Simulation summary

Q: What does SevenNet-0 (machine-learned potential) give for monoclinic indium lithium oxide (In₃Li₅O₄) (#12)?
A: The unit cell volume (Z = 2) is 366.7 Å³.

Task: estimate the PBEsol result for rhombohedral Cs₂Rb₂HgBi₂ intermetallic (#166).
Answer: unit cell volume (hexagonal axes) 1112 Å³, number of formula units Z 3 and volume per atom 52.97 Å³

Q: What does r2SCAN give for Ca2ZnSb2 (C2/m)?
A: The unit cell volume (Z = 4) is 548.1 Å³.

Task: estimate the PBEsol result for Rh2Cu5 (C2/c).
Answer: unit cell volume 338.7 Å³ and number of atoms in the cell 28